First-principles data

r2SCAN meta-GGA predicts that AgAu2F8 (#5) has an Au–F nearest-neighbor distance of 1.91 Å and an Ag–F nearest-neighbor distance of 2.17 Å.

r2SCAN meta-GGA gives Zr3Fe2Co (#65) a maximum ρλ over the transport axes of 12.6 ×10⁻¹⁶ Ω m² and a transport spin polarization P_t of 34 %.

r²SCAN+rVV10 predicts that Cs3AcSc2Te6 (#12) has a scandium electric field gradient (V_zz) of 0.168 ×10²¹ V/m², a Sc quadrupolar asymmetry parameter η_Q of 0.44, a modulus of the scandium nuclear quadrupole coupling e²Qq/h of 0.893 MHz, a position of the highest-frequency peak in the scandium NQR spectrum of 0.188 MHz, an actinium electric field gradient (V_zz) of 9.02 ×10²¹ V/m² and an Ac quadrupolar asymmetry parameter η_Q of 0.19.

r2SCAN meta-GGA predicts that Ba2BiIrO6 (Fm-3m) has a net spin moment of 0.20 μB per atom.

r2SCAN meta-GGA predicts that NbVMo6 (#38) (remark: metallic, and in good metals electrons carry most of the heat) has a κ_e (Wiedemann–Franz, 300 K) of 140 W m-1 K-1, a B/G of 2.27, a longitudinal speed of sound of 6.46 km/s, a transverse acoustic velocity of 3.40 km/s, an average sound velocity of 3.80 km/s, a Debye characteristic temperature of 453 K and a minimum phonon thermal conductivity of 1.2 W m-1 K-1.

r²SCAN and r²SCAN+rVV10 predicts that BaAu2GeSe3S (#1) (remark: signs depend on the cell's orientation) has an electro-optic tensor element r21 of 7.84 pm/V, an electro-optic tensor element r31 of -6.52 pm/V, an electro-optic tensor element r62 of 3.24 pm/V, an electro-optic tensor element r53 of -2.26 pm/V, an electro-optic tensor element r12 of 1.41 pm/V and an electro-optic tensor element r61 of 1.16 pm/V.

r²SCAN+rVV10 predicts that amorphous silicon zirconium aluminum oxynitride (Si0.56Zr0.24Al0.2O0.76N0.76) (remark: a learned potential made the glass) has an electronic dielectric constant of 4.04 and an ε_s of 11.9.

r²SCAN shifted to the HSE06 gap predicts that Ag3VO4 (I-42m) has an ordinary index n_o at 589 nm (E ⊥ c) of 2.26 and a refractive index n_c at 589 nm of 2.30.